Simulation summary

r2SCAN+rVV10 gives Cs$_{2}$PmSe$_{4}$U [P2/m] a U site magnetic moment without 4f moments of 2.66 μB.
r²SCAN gives O$_{4}$PmPu [R$\bar{3}$m] a Pu site magnetic moment without 4f moments of 2.85 μB.